Calculated properties

PBEsol+SOC predicts that Ti5Co4Al [P4/mmm] has a largest spin moment on one atom of 0.556 μB and a largest orbital moment on one atom, in size of 0.019 μB.

optB86b-vdW+U gives GdVO4 [P4/nbm] a largest spin moment on one atom of 6.842 μB.